According to DFT (PBEsol), SrTa2O6 (space group P-31m) (+2.4% biaxial strain in the (10-10) plane) has an energy relative to the unstrained cell of 7.214 meV/atom and a mean in-plane stress, positive in tension of 3.516 GPa.